Calculated properties

At the PET-OMat-S+D3(BJ) (machine-learned potential) level, InCl2Br (No. 12) (+1.5% shear strain between [010] and [001]) shows a lowest zone-centre optic mode frequency (negative when imaginary) of 53.21 cm^-1. At the rVV10 level, WC-type molybdenum phosphide (+2.4% uniaxial strain along [1-100], other dimensions held) shows a lowest zone-centre optic mode frequency (negative when imaginary) of 362.7 cm^-1. At the CHGNet 0.3.0 (machine-learned potential) level, NbAs (I41md) (-2% biaxial strain in the (110) plane) shows a lowest zone-centre optic mode frequency (negative when imaginary) of 86.41 cm^-1. At the MACE-MPA-0 (machine-learned potential) level, awaruite (Ni3Fe) (-1.2% biaxial strain in the (001) plane) shows a lowest zone-centre optic mode frequency (negative when imaginary) of 194.8 cm^-1. According to DFT (r2SCAN), Ga5AlSb4As2 (No. 156) has a lowest zone-centre optic mode frequency (negative when imaginary) of 31.71 cm^-1. According to DFT (r2SCAN), Rb2BaThS4 (No. 10) has a lowest zone-centre optic mode frequency (negative when imaginary) of 44.18 cm^-1, an average high-frequency dielectric constant of 4.066 and a n_avg (long-wavelength limit, mean over directions) of 2.016. At the PET-MAD-S 1.6 (machine-learned potential) level, Cd4SnS5 (I4/mmm) shows a lowest zone-centre optic mode frequency (negative when imaginary) of 42.74 cm^-1. According to rVV10, uzonite (tetraarsenic pentasulfide) (at 2 GPa) has a lowest zone-centre optic mode frequency (negative when imaginary) of 32.16 cm^-1. According to hybrid DFT (HSE06), BaPt3Ag2 (P6/mmm) has a lowest zone-centre optic mode frequency (negative when imaginary) of 18.46 cm^-1. According to hybrid DFT (HSE06), In3AlAs3Sb (No. 25) (at 1.5 GPa) has a lowest zone-centre optic mode frequency (negative when imaginary) of 42.14 cm^-1. At the HSE06+D3 level, CaClI (No. 12) (-3% uniaxial strain along [001]) shows a lowest zone-centre optic mode frequency (negative when imaginary) of 43.79 cm^-1. At the DFT (PBEsol) level, SrMo2O4 (I41/amd) shows a lowest zone-centre optic mode frequency (negative when imaginary) of -281.0 cm^-1. According to GFN1-xTB (tight binding), titanium(II) sulfide (TiS) (No. 109) has a lowest zone-centre optic mode frequency (negative when imaginary) of 114.4 cm^-1. At the DFT (PBEsol) level, post-perovskite calcium tin oxide shows a lowest zone-centre optic mode frequency (negative when imaginary) of 84.97 cm^-1, a directionally averaged lattice thermal conductivity κL at 300 K of 10.76 W/(m K) and a κl,avg (300 K, no isotope scattering) of 10.94 W/(m K). When CaSnO3 (Pnma) is measured, the thermal conductivity is 0.0302 W/(cm K) (ceramic, 317.9 K, sample density 5.08 g/cm3, water absorption 0.57%, longitudinal heat flow). At the DFT (r2SCAN) level, Li2TlI3 (No. 115) (at 1 GPa) shows a lowest zone-centre optic mode frequency (negative when imaginary) of 24.37 cm^-1, an average high-frequency dielectric constant of 4.088, a n_avg (long-wavelength limit, mean over directions) of 2.022 and a linear birefringence (e-ray index minus o-ray index) of -0.073. According to DFT (PBEsol), Pt3HgIn2 (No. 123) has a lowest zone-centre optic mode frequency (negative when imaginary) of 41.99 cm^-1.